Calculated properties

r2SCAN+rVV10 gives tetragonal BiSn4Te3 (space group I4/mmm) a calculated bandgap energy of 0.0 eV.
hybrid DFT (HSE06) predicts that orthorhombic dititanium oxide (space group Cmcm) has a calculated bandgap energy of 0.0 eV.
r2SCAN+SOC gives cubic MgPd2In (space group Fm-3m) (in the TiPd2In lattice) a calculated bandgap energy of 0.0 eV.
PBEsol+DMFT gives rhombohedral LiCrSe2 (space group R-3m) a calculated bandgap energy of 1.1 eV.
hybrid DFT (HSE06) predicts that hexagonal MgBe3TiB3P3O18 (space group P-6c2) has a calculated bandgap energy of 4.3 eV.
HSEsol gives monoclinic Ag8In8AsTe15 (space group C2) a calculated bandgap energy of 0.0 eV.
r2SCAN+U predicts that monoclinic NiInO3 (space group P2_1/c) has a calculated bandgap energy of 0.4 eV.
r2SCAN+rVV10 gives monoclinic FrAg2CuSe2 (space group C2/m) a calculated bandgap energy of 1.9 eV.
hybrid DFT (HSE06) predicts that tetragonal SnGe4S2Te3 (space group I4mm) has a calculated bandgap energy of 0.3 eV.
hybrid DFT (HSE06) gives triclinic C12H11N3O7 (space group P-1) a calculated bandgap energy of 3.1 eV.
HSE06@PBE gives a sheet of BiSbTe3 a calculated bandgap energy of 1.2 eV.
hybrid DFT (HSE06) gives orthorhombic Al2SnSe4 (space group Cccm) a calculated bandgap energy of 2.3 eV.
hybrid DFT (HSE06) gives rhombohedral calcium triflate (space group R-3) a calculated bandgap energy of 8.6 eV.
hybrid DFT (HSE06) predicts that BaPbAl4S8 (space group P422) (+3% biaxial strain in the (100) plane) has a calculated bandgap energy of 4.0 eV.
hybrid DFT (HSE06) gives triclinic HfS2Br2 (space group P-1) a calculated bandgap energy of 2.5 eV.
hybrid DFT (HSE06) gives tetragonal MgHgS2 (space group P-4m2) (-3% [100] uniaxial strain, lateral dimensions fixed) a calculated bandgap energy of 2.0 eV.
rev-vdW-DF2 gives monoclinic gold(III) chloride (space group P2_1/c) (under biaxial strain of +2% in the (001) plane) a calculated bandgap energy of 1.1 eV.
HSE12 predicts that the (010) surface of Mg2Zn2S3Te (space group Cm) (10.0 Å film) has a calculated bandgap energy of 3.6 eV.
r2SCAN+U gives monoclinic Li3V2O4F2 (space group P2_1/m) a calculated bandgap energy of 0.6 eV.
hybrid DFT (HSE06) predicts that hexagonal Li2Tc2N3H (space group P6_3/mmc) has a calculated bandgap energy of 0.0 eV.
HSE06@PBE gives trigonal Zn3S2Se (space group P3m1) a calculated bandgap energy of 2.6 eV.
DFT (r2SCAN) predicts that tetragonal LaPdGa3 (space group I-4m2) has a calculated bandgap energy of 0.0 eV.
hybrid DFT (HSE06) predicts that Ca3Mg2Cu2As4 (space group P-3m1) has a calculated bandgap energy of 0.9 eV.
optB86b-vdW gives Sr3Ag2Mg2P4 (space group P-3m1) a calculated bandgap energy of 0.3 eV.